r2SCAN meta-GGA run on CuPSe3Tl (P21/c, no. 14) finished: modulus of rigidity = 9.4 GPa, Young's modulus (Y) = 24.8 GPa, transverse contraction ratio = 0.32, calculated density = 5.78 g/cm^3, bulk modulus = 21.9 GPa, universal anisotropy index A^U = 8.2
r2SCAN meta-GGA run on RuSc3Si3 (Pnma, no. 62) finished: modulus of rigidity = 77.4 GPa, Young's modulus (Y) = 193 GPa, transverse contraction ratio = 0.25, calculated density = 4.44 g/cm^3, bulk modulus = 127 GPa, universal anisotropy index A^U = 0.26
r2SCAN meta-GGA run on BaGa3Ni (Cmcm, no. 63) finished: modulus of rigidity = 29.5 GPa, Young's modulus (Y) = 76.0 GPa, transverse contraction ratio = 0.29, calculated density = 6.44 g/cm^3, bulk modulus = 58.0 GPa, universal anisotropy index A^U = 0.43
r2SCAN+rVV10 run on BiSc4Te3 (R3m, no. 160) finished: modulus of rigidity = 39 GPa, Young's modulus (Y) = 98 GPa
r2SCAN meta-GGA run on AsHf4P3 (R-3m, no. 166) finished: modulus of rigidity = 81.8 GPa, Young's modulus (Y) = 207 GPa, transverse contraction ratio = 0.26, calculated density = 10 g/cm^3, bulk modulus = 145 GPa, universal anisotropy index A^U = 1.4
r2SCAN meta-GGA run on B20 AuBe finished: modulus of rigidity = 49.0 GPa, Young's modulus (Y) = 134 GPa, transverse contraction ratio = 0.36, calculated density = 13.3 g/cm^3, bulk modulus = 160 GPa, universal anisotropy index A^U = 0.00
r2SCAN+rVV10 run on YZr5N6 (C2/m) finished: modulus of rigidity = 158 GPa, Young's modulus (Y) = 392 GPa
r2SCAN meta-GGA run on La4O2Si (Cmcm, no. 63) finished: modulus of rigidity = 41.8 GPa, Young's modulus (Y) = 107 GPa, transverse contraction ratio = 0.28, calculated density = 6.43 g/cm^3, bulk modulus = 80.6 GPa, universal anisotropy index A^U = 0.09
r2SCAN meta-GGA run on Rb2TiSi3O9 (P63/m) finished: modulus of rigidity = 55.6 GPa, Young's modulus (Y) = 135 GPa, transverse contraction ratio = 0.22, calculated density = 3.60 g/cm^3, bulk modulus = 77.7 GPa, universal anisotropy index A^U = 0.16
r2SCAN meta-GGA run on AlCHf2 (R-3m, no. 166) finished: modulus of rigidity = 101 GPa, Young's modulus (Y) = 244 GPa, transverse contraction ratio = 0.21, calculated density = 9.95 g/cm^3, bulk modulus = 140 GPa, universal anisotropy index A^U = 0.65; vs expt.: AlCHf2 (P63/mmc): density 9.94 g/cm³ (theoretical density from lattice parameters)
r2SCAN meta-GGA run on neodymium tungstate (C2/c, no. 15) finished: modulus of rigidity = 35.2 GPa, Young's modulus (Y) = 90.6 GPa, transverse contraction ratio = 0.29, calculated density = 6.91 g/cm^3, bulk modulus = 70.3 GPa, universal anisotropy index A^U = 0.50; vs expt.: density 7030 kg/m³
r2SCAN meta-GGA run on AsO5S (P-1, no. 2) finished: modulus of rigidity = 28.7 GPa, Young's modulus (Y) = 73.6 GPa, transverse contraction ratio = 0.28, calculated density = 3.63 g/cm^3, bulk modulus = 46.4 GPa, universal anisotropy index A^U = 5.7
r2SCAN+rVV10 run on CaLaBiTe (R3m) finished: modulus of rigidity = 26.7 GPa, Young's modulus (Y) = 66.7 GPa, transverse contraction ratio = 0.25, calculated density = 6.19 g/cm^3, bulk modulus = 44.0 GPa, universal anisotropy index A^U = 0.77
r2SCAN meta-GGA run on titanium monoantimonide (P213, no. 198) finished: modulus of rigidity = 58.0 GPa, Young's modulus (Y) = 148 GPa, transverse contraction ratio = 0.28, calculated density = 7.18 g/cm^3, bulk modulus = 111 GPa, universal anisotropy index A^U = 0.20
r2SCAN meta-GGA run on Ba4OP2 (I4/mmm, no. 139) finished: modulus of rigidity = 23 GPa, Young's modulus (Y) = 59 GPa
r2SCAN meta-GGA run on perovskite IrO3Sr (Pnma, no. 62) finished: modulus of rigidity = 65 GPa
r2SCAN meta-GGA run on HfNi7 (Fm-3m, no. 225) finished: modulus of rigidity = 86.7 GPa, Young's modulus (Y) = 227 GPa, transverse contraction ratio = 0.31, calculated density = 10.5 g/cm^3, bulk modulus = 199 GPa, universal anisotropy index A^U = 0.95
r2SCAN+rVV10 run on AlInPd3Pt (Pmn21, no. 31) finished: modulus of rigidity = 46 GPa, Young's modulus (Y) = 128 GPa
r2SCAN meta-GGA run on AuGePr (P63mc, no. 186) finished: modulus of rigidity = 44.3 GPa, Young's modulus (Y) = 114 GPa, transverse contraction ratio = 0.29, calculated density = 9.79 g/cm^3, bulk modulus = 85.3 GPa, universal anisotropy index A^U = 0.50
r2SCAN+rVV10 run on La3ScSe4 (Cmmm) finished: modulus of rigidity = 33.2 GPa, Young's modulus (Y) = 87.2 GPa, transverse contraction ratio = 0.31, calculated density = 6.17 g/cm^3, bulk modulus = 77.8 GPa, universal anisotropy index A^U = 4.2
r2SCAN+U run on Ag2F8GaNi (P2/m, no. 10) finished: modulus of rigidity = 14.3 GPa, Young's modulus (Y) = 38.7 GPa, transverse contraction ratio = 0.35, calculated density = 5.12 g/cm^3, bulk modulus = 40.9 GPa, universal anisotropy index A^U = 14
r2SCAN+rVV10 run on PH4Br (P4/nmm) finished: modulus of rigidity = 12 GPa, Young's modulus (Y) = 30 GPa
r2SCAN+rVV10 run on Ba2S5ZnZr (Cmc21, no. 36) finished: modulus of rigidity = 27.5 GPa, Young's modulus (Y) = 70.1 GPa, transverse contraction ratio = 0.27, calculated density = 4.41 g/cm^3, bulk modulus = 50.8 GPa, universal anisotropy index A^U = 0.62
r2SCAN+U run on Cs2F6KMn (I4/mmm, no. 139) finished: modulus of rigidity = 18.5 GPa, Young's modulus (Y) = 47.8 GPa, transverse contraction ratio = 0.30, calculated density = 4.26 g/cm^3, bulk modulus = 38.9 GPa, universal anisotropy index A^U = 0.30; vs expt.: density 4.24 g/cm³ (powder, pycnometry)